DFT results

compound & space group & theory & remark & formation enthalpy [eV/atom] \\
\hline
C4H20B20Te4 & P-1 & r2SCAN+rVV10 & - & 0.0 \\
Ta$_2$Cu$_3$ & P4/nmm, #129 & PBEsol & - & 0.1 \\
NbWAlCu & Pmm2, #25 & PET-OMat-S (machine-learned potential) & - & 0.1 \\
Zr$_6$CN & P312, #149 & MS-B86bl & doubtful: it includes the strain energy of another functional's geometry & -0.7 \\